{"compound": "monoclinic Co2(AsO4)Cl", "space_group": "P21/m, No. 11", "method": "r²SCAN+U", "energy above hull [meV/atom]": 0.0, "density [g/cm³]": 4.30}
{"compound": "Cs3FeCl5", "space_group": "I4/mcm", "method": "r²SCAN+U+rVV10", "energy above hull [meV/atom]": 13, "density [g/cm³]": 3.48}
{"compound": "monoclinic arsenic dioxide", "space_group": "C2/c, No. 15", "method": "r2SCAN", "energy above hull [meV/atom]": 96, "cohesive energy [eV/atom]": 3.99, "density [g/cm³]": 5.67}
{"compound": "orthorhombic Rb2H2Cl3F", "space_group": "Fmm2, No. 42", "method": "r2SCAN", "energy above hull [meV/atom]": 15, "cohesive energy [eV/atom]": 3.06, "density [g/cm³]": 2.53}
{"compound": "Rb4LaU3Te8", "space_group": "R-3m", "method": "r²SCAN+rVV10", "energy above hull [meV/atom]": 0.0, "cohesive energy [eV/atom]": 4.22, "density [g/cm³]": 5.84, "formation energy with spin-orbit coupling [eV/atom]": -1.342}
{"compound": "CsTlCaBr6", "space_group": "P312", "method": "r²SCAN+rVV10", "energy above hull [meV/atom]": 49, "cohesive energy [eV/atom]": 3.05, "density [g/cm³]": 3.92, "formation energy with spin-orbit coupling [eV/atom]": -1.461}
{"compound": "monoclinic TlScW2O8", "space_group": "C2/c, No. 15", "method": "r2SCAN", "energy above hull [meV/atom]": 0.0, "cohesive energy [eV/atom]": 6.25, "density [g/cm³]": 8.16, "formation energy with spin-orbit coupling [eV/atom]": -2.490}
{"compound": "triclinic Ca3V10O25", "space_group": "P1, No. 1", "method": "r²SCAN+U", "energy above hull [meV/atom]": 56, "density [g/cm³]": 3.56}